With PET-MAD-S 1.6+D3(BJ) (machine-learned potential), we obtain for trigonal As1 Cl1 Se1 (space group P3m1, trigonal) (at 4 GPa) a lowest q = 0 optical phonon frequency ν_opt (minus sign if imaginary) of 119.4 cm^-1. With r2SCAN, we obtain for orthorhombic strontium lutetium oxide (space group Pnma, orthorhombic) an energy above the ground-state hull of 0.0 meV atom⁻¹, a cohesive energy per atom of 6.75 eV/atom and a crystallographic density Dx of 8.56 g cm⁻³. With r2SCAN, we obtain for Cs2AgF6 (space group I4/mmm) a crystallographic density Dx of 4.37 g cm⁻³. With r2SCAN+U, we obtain for tetragonal F6 Mg1 Ni1 Pd1 (space group P42nm, tetragonal) a √⟨u_c²⟩ of F at 298 K of 0.090 Å and an rms vibrational amplitude of fluorine in a direction perpendicular to c at 298 K of 0.111 Å. Calculations on orthorhombic Ir2 Ti3 Zn2 (space group Cmmm, orthorhombic) with r2SCAN yield a mean Bader atomic volume of titanium of 10.0 Å^3, a mean Bader atomic volume of iridium of 21.6 Å^3 and a mean Bader atomic volume of zinc of 15.5 Å^3. With r2SCAN, we obtain for monoclinic Al4 As6 B1 Ga1 (space group Cm, monoclinic) an average electron effective mass of 0.17 m_0. With r2SCAN with HSE06 band edges, we obtain for sulfur on the fluorine site in tetragonal silver tetrafluoroaurate (space group I4/mcm, tetragonal) an unpaired electron number in the q = +1 state of 2, an unpaired electron number in the q = 0 state of 1 and an unpaired electron number in the q = -1 state of 0.00. Calculations on monoclinic Al3 C3 Ti2 V4 (space group C2/c, monoclinic) with r2SCAN yield an electron occupation of the 3d subshell per titanium atom of 2.9, an occupied Ti 3d band center relative to the Fermi level of -2.48 eV, an electron occupation of the 3d subshell per vanadium atom of 3.9, an occupied V 3d band center relative to the Fermi level of -2.50 eV, an electron occupation of the 3p subshell per aluminum atom of 2.4 and an occupied Al 3p band center relative to the Fermi level of -3.19 eV. With HSE06 + SOC, we obtain for holes in the valence band of cubic cesium lead chloride a max. power factor/τ (T = 300 K) of 1.6 ×10¹⁰ W/(m K² s), a max. power factor/τ (T = 600 K) of 4.4 ×10¹⁰ W/(m K² s) and a max. power factor/τ (T = 900 K) of 8.2 ×10¹⁰ W/(m K² s). With r2SCAN, we obtain for trigonal Au4 In2 Sn3 Zn1 (space group P3m1, trigonal) a stiffness coefficient c11 of 102 GPa, a stiffness coefficient c12 of 74.2 GPa, a stiffness coefficient c13 of 57.4 GPa and a stiffness coefficient c33 of 142 GPa. Calculations on Sc6Ti7Ni16 (space group Fm-3m) with r2SCAN yield a mean atomic volume of 14.2 Å³/atom. With r2SCAN, we obtain for rhombohedral Ga8 Mg1 Zn6 (space group R-3, rhombohedral) a minimum zinc–gallium bond distance d_min of 2.58 Å and a minimum magnesium–zinc bond distance d_min of 2.86 Å.